With r2SCAN+U, we obtain for K2CuCoCl6 [P-1] a volume of the unit cell of 233.2 Å³ and a number of atoms in the cell of 10.